Calculated properties

* ZnMoF6 (R-3): r2SCAN+U vibrational entropy (50 K) 18.4 J/(mol K), vibrational entropy (100 K) 60.8 J/(mol K), vibrational entropy (200 K) 143.2 J/(mol K), vibrational entropy (298 K) 206.4 J/(mol K), vibrational entropy (600 K) 333.6 J/(mol K), vibrational entropy (1000 K) 432.8 J/(mol K)
* AuLaSrTe3 (Pnma): r2SCAN+rVV10 vibrational entropy (50 K) 64.8 J/(mol K), vibrational entropy (100 K) 141.6 J/(mol K), vibrational entropy (200 K) 236.4 J/(mol K), vibrational entropy (298 K) 294.6 J/(mol K), vibrational entropy (600 K) 398.4 J/(mol K), vibrational entropy (1000 K) 474.6 J/(mol K)
* B6Ba7O18Zr (R-3): r²SCAN vibrational entropy (50 K) 83 J/(mol K), vibrational entropy (100 K) 237 J/(mol K), vibrational entropy (200 K) 509 J/(mol K), vibrational entropy (298 K) 710 J/(mol K), vibrational entropy (600 K) 1155 J/(mol K), vibrational entropy (1000 K) 1526 J/(mol K)
* Ba2N2Si (Cmce): r²SCAN vibrational entropy (50 K) 21.5 J/(mol K), vibrational entropy (100 K) 58.5 J/(mol K), vibrational entropy (200 K) 115.5 J/(mol K), vibrational entropy (298 K) 155.5 J/(mol K), vibrational entropy (600 K) 234.5 J/(mol K), vibrational entropy (1000 K) 296.0 J/(mol K)